Computed values

[r²SCAN] FOTi (Pmn2₁, orthorhombic): unit cell volume = 69.42 Å³, number of formula units Z = 2
[BLYP] AuSe₂ (P6₃/mmc, hexagonal): unit cell volume = 163.4 Å³, number of atoms in the cell = 6, volume per atom = 27.23 Å³
[PET-OMat-S (machine-learned potential)] 3C-CSi (F4̄3m, cubic): unit cell volume = 83.80 Å³, number of formula units Z = 4
[r²SCAN] Rh₂Ru (R3̄m, rhombohedral): volume of the conventional unit cell (hexagonal axes) = 245.9 Å³, number of atoms in the cell = 18, volume per atom = 13.66 Å³
[MACE-MPA-0 (machine-learned potential)] LiPt₇ (Fm3̄m, cubic): unit cell volume (Z = 4) = 483.3 Å³
[r²SCAN+U] B₂Fe₃O₇ (P1̄, triclinic): unit cell volume (Z = 1) = 154.2 Å³, volume per atom = 12.85 Å³
[PET-OMat-S (machine-learned potential)] Ag₂GeS₄Zn (Pc, monoclinic): unit cell volume (16 atoms) = 354.2 Å³
[r²SCAN+rVV10] O₂SSeZr₂ (P2₁, monoclinic): unit cell volume = 191.9 Å³, number of formula units Z = 2
[r²SCAN+rVV10] Ca₄SSe₃ (P2/c, monoclinic): unit cell volume = 400.5 Å³, number of formula units Z = 2, volume per atom = 25.03 Å³
[r²SCAN+rVV10] Pt₂RuSi₄W₂ (P3m1, trigonal): volume of the conventional unit cell (9 atoms) = 147.0 Å³
[GGA-PBEsol] Hf₃Nb₃Sn₂ (R3̄, rhombohedral): volume of the unit cell (hexagonal axes, 48 atoms) = 938.4 Å³, volume per atom = 19.55 Å³
[GGA-PBE] HfPtSi (Pnma, orthorhombic): unit cell volume (12 atoms) = 195.9 Å³
[GGA-PBEsol] KNaSe (F4̄3m, cubic): conventional cell volume (Z = 4) = 379.8 Å³
[r²SCAN] AlGa₂Sr₂ (C2/m, monoclinic): volume of the conventional unit cell = 535.9 Å³, number of atoms in the cell = 20
[HSE] NPtTi₃ (Pm3̄m, cubic): cell volume (5 atoms) = 67.08 Å³, volume per atom = 13.42 Å³
[GGA-PBEsol] Pd₂RuSc₃ (P4/mmm, tetragonal): cell volume = 101.3 Å³, number of formula units Z = 1
[r²SCAN] Pb2PaVO6 (P21/c): cell volume = 285.4 Å³, number of formula units Z = 2
[r²SCAN+rVV10] AuSe₄Te (C2/m, monoclinic): volume of the unit cell (12 atoms) = 308.6 Å³
[r²SCAN] Al₁₆Hf₆Rh₇ (Fm3̄m, cubic): volume of the conventional unit cell (Z = 4) = 1824 Å³
[PET-MAD-S 1.6+D3(BJ) (machine-learned potential)] In3GaAl2Sb6 (P3m1): cell volume = 378.6 Å³, number of atoms in the cell = 12, volume per atom = 31.55 Å³
[GGA-PBE] BrHg₂Sb (P3m1, trigonal): conventional cell volume (4 atoms) = 130.9 Å³
[r²SCAN+rVV10] Cs2TeO4 (Pnma): cell volume = 641.8 Å³, number of atoms in the cell = 28
[r²SCAN] tetragonal Be₁₂Ti: conventional cell volume (26 atoms) = 222.6 Å³
[r²SCAN] Ag₅Al (Cmmm, orthorhombic): unit cell volume (12 atoms) = 202.5 Å³